DFT results

## Ca2WO5 in Pnma, (101) surface
band alignment in G0W0 (on r2SCAN's bands) results
remark: the crystal distorts in a learned potential
surface G0W0 ionization potential: 7.14 eV
surface G0W0 electron affinity: 2.41 eV

## tetragonal K$_2$MgGeTe$_4$ in I$\bar{4}$2m, No. 121, (1 1 0) surface plane
band alignment in G0W0 (on r2SCAN's bands) results
remark: about 2.2 eV more on a face of like energy
surface G0W0 ionization potential: 4.33 eV
G0W0 electron affinity of the most stable surface: 2.62 eV

## tetragonal BeAu$_2$O$_4$ in P4/nmm, No. 129, (0 0 1) surface plane
band alignment in G0W0 (on r2SCAN's bands) results
surface G0W0 ionization potential: 9.38 eV
G0W0 electron affinity of the most stable surface: 6.23 eV

## orthorhombic bismuth tungstate in Pca2$_1$, No. 29, (1 1 0) surface plane
band alignment in G0W0 (on r2SCAN's bands) results
surface G0W0 ionization potential: 7.27 eV
G0W0 electron affinity of the most stable surface: 3.61 eV